Simulation summary

crystal & symmetry & case & method & remark & formation energy for E$_F$ in the middle of the band gap [eV] \\
\hline
α-PbO2-type GeO2 & Pbcn & interstitial H, in the growth that favours it most & r²SCAN with HSE06 band edges & - & -0.10 \\
chalcopyrite In$_{0.5}$Ga$_{0.5}$P & I$\bar{4}$2d, No. 122 & phosphorus on the indium site (P$_{In}$), in the growth regime where the defect forms most readily & r²SCAN with HSE06 band edges & - & 1.92 \\
tetragonal Ag$_2$BeSnSe$_4$ & I$\bar{4}$2m, No. 121 & europium incorporated on the silver sublattice (Eu$_{Ag}$), in the growth regime where the defect forms most readily & r²SCAN+rVV10 with HSE06 band edges & further charges may be stable & 1.37 \\
rhombohedral Sr$_2$O(CN$_2$) & R$\bar{3}$m, No. 166 & hydrogen interstitial (H$_{i}$), in the growth regime where the defect forms most readily & r²SCAN with HSE06 band edges & - & 1.39 \\
Hg6Si2O7 & C2/m & O vacancy, site 4i at 0.19 0 0.88, in equilibrium with the phases into which the crystal would decompose & r²SCAN with HSE06 band edges & further charges may be stable & 2.67 \\
monoclinic Zn$_2$Si$_2$As$_3$P & C2, No. 5 & europium incorporated on the zinc sublattice (Eu$_{Zn}$), in the growth regime where the defect forms most readily & r²SCAN with HSE06 band edges & - & 2.27 \\
tetragonal LuTaO$_4$ (lutetium orthotantalate) & I4$_1$/a, No. 88 & magnesium incorporated on the lutetium sublattice (Mg$_{Lu}$), in the growth regime where the defect forms most readily & r²SCAN with HSE06 band edges & - & 0.37 \\
monoclinic Ag$_2$Ga$_2$TeSe$_3$ & C2, No. 5 & gallium on the silver site (Ga$_{Ag}$), in the growth regime where the defect forms most readily & r²SCAN+rVV10 with HSE06 band edges & further charges may be stable & 1.13 \\
fibrous red elemental phosphorus & P$\bar{1}$, No. 2 & substitutional oxygen (O$_{P}$), Wyckoff position 2i (0.04, 0.1, 0.35), at the chemical potential limit that most favours the defect & r²SCAN+rVV10 with HSE06 band edges & - & 1.80 \\
Cs2NaErCl6 & Fm-3m & Er vacancy, in the growth that favours it most & r²SCAN+rVV10 with HSE06 band edges & further charges may be stable & 1.52 \\
orthorhombic Sr$_2$Al$_2$O$_5$ & Ima2, No. 46 & native oxygen interstitial (O$_{i}$), in the growth regime where the defect forms most readily & r²SCAN with HSE06 band edges & further charges may be stable & -1.11 \\
Cu2HgSiSe4 & Pmn21 & Li on Hg's site, in the growth that favours it most & r²SCAN with HSE06 band edges & - & 0.12 \\
La2ZnPtO6 & P21/c & interstitial H, in the growth that favours it most & r²SCAN with HSE06 band edges & - & 1.35 \\
MoO3-II & P21/m & interstitial O, in equilibrium with the phases into which the crystal would decompose & r²SCAN+rVV10 with HSE06 band edges & - & 2.07 \\
monoclinic C$_9$H$_6$CrO$_3$ (benchrotrene) & P2$_1$/m, No. 11 & chlorine incorporated on the oxygen sublattice (Cl$_{O}$), 4f position, fractional coordinates 0.43, 0.06, 0.28, host decomposition products as atomic reservoirs & r²SCAN+rVV10 with HSE06 band edges & - & 3.13 \\
LN-type zinc metatitanate & - & hydrogen interstitial (H$_{i}$), in the growth regime where the defect forms most readily & r²SCAN with HSE06 band edges & - & 0.46 \\
hexagonal Ta$_6$O$_{13}$(TeO$_3$)$_2$ & P6$_3$/m, No. 176 & hydrogen interstitial (H$_{i}$), in the growth regime where the defect forms most readily & r²SCAN+rVV10 with HSE06 band edges & further charges may be stable & 0.22 \\
Zn3BeTe4 & P-43m & Li on Zn's site, in the growth that favours it most & r²SCAN+rVV10 with HSE06 band edges & - & -0.36 \\
α-ZrP (Zr(HPO$_4$)$_2$·H$_2$O) & - & hydrogen vacancy defect (Vac$_{H}$), Wyck. 4e, frac. coords 0.31 0.72 0.83, defect's lowest-energy growth limit & r²SCAN+rVV10 with HSE06 band edges & further charges may be stable; The perfect crystal gains by a distortion that a defect or a carrier set off in another calculation, so it is probably unstable at 0 K, and these numbers are for the undistorted form & 0.26 \\
hexagonal AgCoO$_2$ (silver cobaltite) & P6$_3$/mmc, No. 194 & sulfur incorporated on the oxygen sublattice (S$_{O}$), 4f position, fractional coordinates 1/3, 2/3, 0.16, growth conditions that best promote this defect & r²SCAN with HSE06 band edges & - & 3.55 \\
monoclinic Sr$_2$MgTeO$_6$ & C2/m, No. 12 & dysprosium incorporated on the strontium sublattice (Dy$_{Sr}$), in the growth regime where the defect forms most readily & r²SCAN with HSE06 band edges & further charges may be stable & 0.44 \\